DFT results

| Crystal | Space group | Theory | Remark | Result |
|---|---|---|---|---|
| Pnma Ba3GeO(010) on I4/mmm Tb2O2Te(102) | - | r²SCAN+rVV10 with HSE06 band edges | 4f levels left out | hole barrier from Ba3GeO into Tb2O2Te 1.41 eV; electron barrier from Tb2O2Te into Ba3GeO 0.23 eV |
| Au3Cu2Zn3 | P-62m | PET-OMat-S (machine-learned potential) | without LO-TO splitting | top zone-centre optical mode 210 cm^-1 |